Computed values

* ramsdellite TiO2 in Pnma: PBEsol conventional cell volume (Z = 4) 134.9 Å³, volume per atom 11.24 Å³
* Ba1 C2 N2 in R-3m: r2SCAN unit-cell volume (hexagonal axes) 315.2 Å³, number of atoms in the cell 15
* Ag2 Au1 Ba8 Pd1 in P2/m: r2SCAN unit cell volume (Z = 1) 593.3 Å³
* Pb3GeSe4 in R-3m: PBEsol unit-cell volume (hexagonal axes, 24 atoms) 637.8 Å³
* GeSnO4 in P63: PBEsol unit-cell volume (12 atoms) 245.3 Å³, volume per atom 20.44 Å³
* Al1 As2 Ga2 P1 in I-4m2: LDA unit cell volume (12 atoms) 256.6 Å³
* Nb1 S8 Ti2 V1 in Pmmm: SevenNet-0 (machine-learned potential) volume of the conventional unit cell 234.6 Å³, number of formula units Z 1
* As1 Sb2 Se1 in Cm: r2SCAN+rVV10 cell volume 208.4 Å³, number of formula units Z 2
* Cu2 In1 O4 Sc1 in P-3m1: PBE cell volume 110.2 Å³, number of atoms in the cell 8
* Al3 Nb1 Ni3 Ti1 in R3m: PET-OMat-S (machine-learned potential) unit cell volume (hexagonal axes, Z = 3) 331.2 Å³
* I1 Li1 Mg2 Te2 in Cmc2<sub>1</sub>: r2SCAN+rVV10 unit-cell volume (Z = 4) 794.6 Å³, volume per atom 33.11 Å³
* As1 Fe1 in I4/mmm: r2SCAN+rVV10 cell volume V (8 atoms) 150.1 Å³
* Si-I: LDA unit-cell volume 158.6 Å³, number of atoms in the cell 8
* In1 Sb3 Se3 Te3 in Pm: LDA unit cell volume (10 atoms) 279.9 Å³
* Br1 In1 in Cmcm: r2SCAN cell volume (Z = 4) 260.4 Å³, volume per atom 32.55 Å³
* Al1 Ga5 N6 in R3: PBEsol volume of the conventional unit cell (hexagonal axes) 403.5 Å³, number of atoms in the cell 36
* I1 Na1 in P6<sub>3</sub>/mmc: r2SCAN unit-cell volume (4 atoms) 134.8 Å³
* Pt1 Rb2 S2 in Immm: WC unit cell volume (Z = 2) 257.9 Å³, volume per atom 25.79 Å³
* Sc3InN4 in Pm-3m: PBE cell volume (8 atoms) 95.20 Å³, volume per atom 11.90 Å³
* 6H-Ba<sub>4</sub>Ta<sub>2</sub>O<sub>9</sub> in P6<sub>3</sub>/m: SevenNet-l3i5 (machine-learned potential) volume of the conventional unit cell (30 atoms) 549.7 Å³
* D0a NbNi<sub>3</sub>: B3LYP conventional cell volume 99.44 Å³, number of atoms in the cell 8
* In1 N3 Sc1 Y1 in Imm2: LDA unit cell volume 149.7 Å³, number of formula units Z 2, volume per atom 12.47 Å³
* Co1 Li2 O24 P6 Ti3 in R3: r2SCAN+U unit cell volume (hexagonal axes, 108 atoms) 1319 Å³, volume per atom 12.21 Å³
* As3 Cd2 Rb5 in I4/mmm: PBEsol volume of the conventional unit cell (Z = 2) 644.5 Å³, volume per atom 32.22 Å³